We ran PBEsol+DMFT on MgTiH6 [R-3] and found that its electronic heat capacity coefficient γ is 4.016 mJ/(mol K²).
When Y3Ru2Au [P4/mmm, no. 123] is calculated with PBEsol+DMFT, the electronic heat capacity coefficient γ is 8.844 mJ/(mol K²).